First-principles data

tetragonal Nb2PtBe2 [P4/mbm] | DFT (r2SCAN) | energy above hull: 0.0 meV/atom | cohesive energy: 5.76 eV/atom | states at Fermi level: 0.44 per eV per atom | unenhanced Sommerfeld coefficient: 5.20 mJ/(mol K²) | density: 9.92 g/cm³ | formation energy with spin-orbit coupling: -0.538 eV/atom
tetragonal NbPd14Zn [P4/mmm] | DFT (r2SCAN) | energy above hull: 33 meV/atom | cohesive energy: 4.31 eV/atom | states at Fermi level: 0.86 per eV per atom | unenhanced Sommerfeld coefficient: 32.3 mJ/(mol K²) | density: 11.45 g/cm³
tetragonal Y2Co3AlGe4 [P-4m2] | DFT (r2SCAN) | energy above hull: 96 meV/atom | cohesive energy: 4.66 eV/atom | states at Fermi level: 0.46 per eV per atom | unenhanced Sommerfeld coefficient: 10.9 mJ/(mol K²) | density: 6.84 g/cm³
YZn3 [Cmcm] | DFT (r2SCAN) | energy above hull: 54 meV/atom | cohesive energy: 2.49 eV/atom | states at Fermi level: 0.43 per eV per atom | unenhanced Sommerfeld coefficient: 4.08 mJ/(mol K²) | density: 6.44 g/cm³
orthorhombic Sc2Zn3Sn [Fmmm] | DFT (r2SCAN) | energy above hull: 12 meV/atom | cohesive energy: 3.08 eV/atom | states at Fermi level: 0.53 per eV per atom | unenhanced Sommerfeld coefficient: 7.44 mJ/(mol K²) | density: 6.05 g/cm³ | formation energy with spin-orbit coupling: -0.461 eV/atom
tetragonal Ca5AgAl2 [I4/mcm] | DFT (r2SCAN) | energy above hull: 44 meV/atom | cohesive energy: 2.76 eV/atom | states at Fermi level: 0.73 per eV per atom | unenhanced Sommerfeld coefficient: 13.76 mJ/(mol K²) | density: 2.45 g/cm³
TaNb14Rh [Cmmm] | DFT (r2SCAN) | energy above hull: 18 meV/atom | cohesive energy: 6.54 eV/atom | states at Fermi level: 1.14 per eV per atom | unenhanced Sommerfeld coefficient: 43.0 mJ/(mol K²) | density: 9.31 g/cm³ | formation energy with spin-orbit coupling: -0.077 eV/atom
orthorhombic NiPd6Al2 [Fmmm] | DFT (r2SCAN) | energy above hull: 10 meV/atom | cohesive energy: 4.62 eV/atom | states at Fermi level: 0.42 per eV per atom | unenhanced Sommerfeld coefficient: 8.91 mJ/(mol K²) | density: 9.86 g/cm³
tetragonal Mg2Ru2As [P4/mbm] | DFT (r2SCAN) | energy above hull: 124 meV/atom | cohesive energy: 4.07 eV/atom | states at Fermi level: 0.28 per eV per atom | unenhanced Sommerfeld coefficient: 3.35 mJ/(mol K²) | density: 6.53 g/cm³
orthorhombic AcPtSn2 [Cmcm] | DFT (r2SCAN) | energy above hull: 0.0 meV/atom | cohesive energy: 4.87 eV/atom | states at Fermi level: 0.38 per eV per atom | unenhanced Sommerfeld coefficient: 3.60 mJ/(mol K²) | density: 10.31 g/cm³ | formation energy with spin-orbit coupling: -0.926 eV/atom
La4Pt3Ga16 [P4/mmm] | DFT (r2SCAN) | energy above hull: 67 meV/atom | cohesive energy: 4.09 eV/atom | states at Fermi level: 0.27 per eV per atom | unenhanced Sommerfeld coefficient: 14.7 mJ/(mol K²) | density: 8.28 g/cm³ | formation energy with spin-orbit coupling: -0.687 eV/atom
trigonal NbVCSe2 [P3m1] | r2SCAN+rVV10 | energy above hull: 95 meV/atom | cohesive energy: 5.78 eV/atom | states at Fermi level: 0.21 per eV per atom | unenhanced Sommerfeld coefficient: 2.50 mJ/(mol K²) | density: 6.46 g/cm³
orthorhombic ScMoGa [Imma] | DFT (r2SCAN) | energy above hull: 74 meV/atom | cohesive energy: 4.55 eV/atom | states at Fermi level: 0.65 per eV per atom | unenhanced Sommerfeld coefficient: 4.62 mJ/(mol K²) | density: 6.63 g/cm³
La2PdAu3In4 [P-4m2] | DFT (r2SCAN) | energy above hull: 35 meV/atom | cohesive energy: 3.88 eV/atom | states at Fermi level: 0.57 per eV per atom | unenhanced Sommerfeld coefficient: 13.4 mJ/(mol K²) | density: 9.98 g/cm³ | formation energy with spin-orbit coupling: -0.714 eV/atom
La2CoRuGe2 [P-4m2] | DFT (r2SCAN) | energy above hull: 66 meV/atom | cohesive energy: 5.08 eV/atom | states at Fermi level: 0.47 per eV per atom | unenhanced Sommerfeld coefficient: 6.66 mJ/(mol K²) | density: 7.57 g/cm³
orthorhombic CrIr5 [Cmmm] | DFT (r2SCAN) | energy above hull: 22 meV/atom | cohesive energy: 6.67 eV/atom | states at Fermi level: 0.75 per eV per atom | unenhanced Sommerfeld coefficient: 10.62 mJ/(mol K²) | density: 20.13 g/cm³ | formation energy with spin-orbit coupling: -0.160 eV/atom